{"compound": "Ca₄AsS₂Cl", "space_group": "I4/mmm, #139", "method": "r2SCAN meta-GGA", "r2SCAN-calculated gap in the absence of spin-orbit effects [eV]": 1.73}
{"compound": "C₄H₁₀HgS₂", "space_group": "C2/c, #15", "method": "r2SCAN meta-GGA", "r2SCAN-calculated gap in the absence of spin-orbit effects [eV]": 3.15}
{"compound": "Hf₂ON₂", "space_group": "I4/mmm, #139", "method": "r2SCAN meta-GGA", "r2SCAN-calculated gap in the absence of spin-orbit effects [eV]": 2.34}
{"compound": "MgGa₂Br₄", "space_group": "C2/m, #12", "method": "r2SCAN meta-GGA", "r2SCAN-calculated gap in the absence of spin-orbit effects [eV]": 2.84}
{"compound": "RbSrCdBr5", "space_group": "C2/c", "method": "r2SCAN meta-GGA", "r2SCAN-calculated gap in the absence of spin-orbit effects [eV]": 3.96}
{"compound": "CsNa₂Tl₃Cl₆", "space_group": "C2/m, #12", "method": "r2SCAN meta-GGA", "r2SCAN-calculated gap in the absence of spin-orbit effects [eV]": 3.59}
{"compound": "CdS", "space_group": "R3m, #160", "method": "r2SCAN meta-GGA", "r2SCAN-calculated gap in the absence of spin-orbit effects [eV]": 1.62, "measured": "CdS (P63mc): band gap 2.53 eV (298 K)"}